formula & symmetry & theory & result \\
\hline
Cs4Pt2S2TeSe & Cm & DFT-PBEsol & unit cell volume 619.8 Å³; number of atoms in the cell 20 \\
ZrCo$_3$Al$_2$ & P4/mmm & DFT-PBEsol & cell volume V 75.81 Å³; number of formula units Z 1 \\
V$_2$Mo$_5$ & C2/m & PET-OMAD-S (machine-learned potential) & unit-cell volume 204.6 Å³; number of formula units Z 2 \\
HgTe (mercury(II) telluride) & P3$_2$21 & PBEsol+D3(BJ) & volume of the unit cell (6 atoms) 167.9 Å³ \\
Mn$_3$Pd$_2$F$_{10}$ & Pbcn & r2SCAN+U & unit-cell volume 796.2 Å³; number of formula units Z 4; volume per atom 13.27 Å³ \\
GdBi2O4Cl & P4/mmm & DFT-r2SCAN & unit-cell volume 136.1 Å³; number of atoms in the cell 8 \\
Ge$_2$SeS & Pmc2$_1$ & r2SCAN+D4 & cell volume V 181.0 Å³; number of atoms in the cell 8; volume per atom 22.62 Å³ \\
WSi$_2$C$_3$ & P3m1 & PET-MAD-S 1.6 (machine-learned potential) & volume of the conventional unit cell 66.31 Å³; number of atoms in the cell 6; volume per atom 11.05 Å³ \\
Zr$_2$SiN & R$\bar{3}$m & PET-OMAD-S (machine-learned potential) & cell volume V (hexagonal axes) 181.8 Å³; number of formula units Z 3; volume per atom 15.15 Å³ \\
Sr$_4$Ta$_2$O$_9$ & P2$_1$/c & DFT-r2SCAN & cell volume 861.0 Å³; number of formula units Z 4 \\
manganese germanium phosphide chalcopyrite & - & PBE0 & volume of the conventional unit cell (Z = 4) 337.4 Å³ \\
Ni$_2$Cu$_3$Al$_3$ & P$\bar{6}$m2 & DFT-PBE & volume of the conventional unit cell (8 atoms) 106.5 Å³ \\
KAg$_2$As & I4$_1$/amd & HSEsol & cell volume (Z = 4) 506.6 Å³ \\
CdZnSeTe & P3m1 & DFT-PBEsol & cell volume 112.3 Å³; number of formula units Z 1 \\
ScIrSbTe$_5$ & C2/m & r2SCAN+rVV10 & cell volume V (Z = 16) 3624 Å³ \\
Zr4NiCu & I422 & DFT-PBEsol & unit cell volume (Z = 2) 215.9 Å³ \\
BaCeMn2O6 & P4/mmm & DFT-r2SCAN & cell volume 118.0 Å³; number of formula units Z 1 \\
In$_5$AlN$_5$As & P3m1 & DFT-r2SCAN & cell volume V (12 atoms) 196.5 Å³; volume per atom 16.38 Å³ \\
TaZrCN & R3m & DFT-PBEsol & unit cell volume (hexagonal axes, Z = 3) 137.2 Å³; volume per atom 11.43 Å³ \\
NaTaO3 & Fd-3m & LAK & volume of the conventional unit cell (Z = 16) 1144 Å³ \\
TaWS$_2$Se$_2$ & P$\bar{6}$m2 & PBE+D3(BJ) & unit cell volume 115.9 Å³; number of formula units Z 1 \\
Y$_4$AsTe$_3$ & R$\bar{3}$m & r2SCAN+rVV10 & unit cell volume (hexagonal axes, 24 atoms) 667.9 Å³ \\
CaCo$_2$Ge$_2$ & I4/mmm & DFT-r2SCAN & unit cell volume 160.1 Å³; number of formula units Z 2 \\
Sr$_6$SnGeO$_2$ & Imm2 & B1WC & unit-cell volume 515.1 Å³; number of atoms in the cell 20 \\